r2SCAN run on monoclinic ZnIn₂GeN₄ (Pc, monoclinic), temperature: 300 finished: lattice thermal conductivity along the most conductive direction at 300 K (BTE, r2SCAN) = 40.03 W m⁻¹ K⁻¹, Tr(κ_L)/3 of the isotopically pure material at 300 K (BTE, r2SCAN functional) = 37.93 W m⁻¹ K⁻¹, four-phonon scattering fraction for heat-carrying modes at 300 K from the Boltzmann transport equation with r2SCAN = 4.1 %, phonon mean free path at 50% cumulative lattice thermal conductivity at 300 K (BTE, r2SCAN) = 305.7 nm, κ_lat along the a axis at 300 K from the phonon Boltzmann equation in r2SCAN = 36.81 W m⁻¹ K⁻¹, κ_L along b at 300 K (r2SCAN, phonon BTE) = 32.75 W m⁻¹ K⁻¹
r2SCAN run on chernovite-(Y) (yttrium arsenate), temperature: 300 finished: lattice thermal conductivity along the most conductive direction at 300 K (BTE, r2SCAN) = 17.99 W m⁻¹ K⁻¹, Tr(κ_L)/3 of the isotopically pure material at 300 K (BTE, r2SCAN functional) = 13.43 W m⁻¹ K⁻¹, four-phonon scattering fraction for heat-carrying modes at 300 K from the Boltzmann transport equation with r2SCAN = 5.4 %, phonon mean free path at 50% cumulative lattice thermal conductivity at 300 K (BTE, r2SCAN) = 35.6 nm, κ_lat along the a axis at 300 K from the phonon Boltzmann equation in r2SCAN = 11.12 W m⁻¹ K⁻¹, κ_L along b at 300 K (r2SCAN, phonon BTE) = 11.12 W m⁻¹ K⁻¹
r2SCAN run on Al6Ge4O15 (R3), temperature: 300 finished: lattice thermal conductivity along the most conductive direction at 300 K (BTE, r2SCAN) = 28.60 W m⁻¹ K⁻¹, Tr(κ_L)/3 of the isotopically pure material at 300 K (BTE, r2SCAN functional) = 24.90 W m⁻¹ K⁻¹, four-phonon scattering fraction for heat-carrying modes at 300 K from the Boltzmann transport equation with r2SCAN = 1.5 %, phonon mean free path at 50% cumulative lattice thermal conductivity at 300 K (BTE, r2SCAN) = 139.2 nm, κ_lat along the a axis at 300 K from the phonon Boltzmann equation in r2SCAN = 28.60 W m⁻¹ K⁻¹, κ_L along b at 300 K (r2SCAN, phonon BTE) = 28.60 W m⁻¹ K⁻¹
r2SCAN run on tetragonal Ag₂MgSiTe₄ (I4̄, tetragonal), temperature: 300 finished: lattice thermal conductivity along the most conductive direction at 300 K (BTE, r2SCAN) = 0.99 W m⁻¹ K⁻¹, Tr(κ_L)/3 of the isotopically pure material at 300 K (BTE, r2SCAN functional) = 1.00 W m⁻¹ K⁻¹, four-phonon scattering fraction for heat-carrying modes at 300 K from the Boltzmann transport equation with r2SCAN = 23.0 %, phonon mean free path at 50% cumulative lattice thermal conductivity at 300 K (BTE, r2SCAN) = 56.4 nm, κ_lat along the a axis at 300 K from the phonon Boltzmann equation in r2SCAN = 0.99 W m⁻¹ K⁻¹, κ_L along b at 300 K (r2SCAN, phonon BTE) = 0.99 W m⁻¹ K⁻¹
r2SCAN run on rhombohedral Al₄Si₃N₈ (R3m, rhombohedral), temperature: 300, grain: 20 finished: lattice thermal conductivity along the most conductive direction at 300 K (BTE, r2SCAN) = 92.07 W m⁻¹ K⁻¹, Tr(κ_L)/3 of the isotopically pure material at 300 K (BTE, r2SCAN functional) = 91.95 W m⁻¹ K⁻¹, four-phonon scattering fraction for heat-carrying modes at 300 K from the Boltzmann transport equation with r2SCAN = 1.4 %, phonon mean free path at 50% cumulative lattice thermal conductivity at 300 K (BTE, r2SCAN) = 168.3 nm, κ_lat along the a axis at 300 K from the phonon Boltzmann equation in r2SCAN = 92.07 W m⁻¹ K⁻¹, κ_L along b at 300 K (r2SCAN, phonon BTE) = 92.07 W m⁻¹ K⁻¹
r2SCAN run on cubic Mg₃HgTe₄ (P4̄3m, cubic) finished: lattice thermal conductivity along the most conductive direction at 300 K (BTE, r2SCAN) = 2.54 W m⁻¹ K⁻¹
r2SCAN run on monoclinic NiCoS₄ (P2₁/c, monoclinic), temperature: 300 (remark: without scattering by electrons or spins; metallic, and in good metals electrons carry most of the heat; the lattice part leaves out scattering by electrons, so may be too high) finished: lattice thermal conductivity along the most conductive direction at 300 K (BTE, r2SCAN) = 11.88 W m⁻¹ K⁻¹, Tr(κ_L)/3 of the isotopically pure material at 300 K (BTE, r2SCAN functional) = 11.08 W m⁻¹ K⁻¹, κ_lat along the a axis at 300 K from the phonon Boltzmann equation in r2SCAN = 11.88 W m⁻¹ K⁻¹, κ_L along b at 300 K (r2SCAN, phonon BTE) = 10.46 W m⁻¹ K⁻¹, lattice thermal conductivity along [001] at 300 K obtained by solving the BTE with r2SCAN force constants = 10.08 W m⁻¹ K⁻¹
r2SCAN run on monoclinic Ho₂C₂Te (C2/m, monoclinic), temperature: 300, grain: 20 (remark: without scattering by electrons; metallic, and in good metals electrons carry most of the heat; the lattice part leaves out scattering by electrons, so may be too high) finished: lattice thermal conductivity along the most conductive direction at 300 K (BTE, r2SCAN) = 7.54 W m⁻¹ K⁻¹, Tr(κ_L)/3 of the isotopically pure material at 300 K (BTE, r2SCAN functional) = 6.85 W m⁻¹ K⁻¹, κ_lat along the a axis at 300 K from the phonon Boltzmann equation in r2SCAN = 6.00 W m⁻¹ K⁻¹, κ_L along b at 300 K (r2SCAN, phonon BTE) = 7.54 W m⁻¹ K⁻¹, lattice thermal conductivity along [001] at 300 K obtained by solving the BTE with r2SCAN force constants = 6.50 W m⁻¹ K⁻¹